According to WC, tetragonal CuHfZr (space group I4mm) (remark: doubtful: it includes the strain energy of another functional's geometry) has a ΔE relative to P4/nmm of -2.36 meV/atom.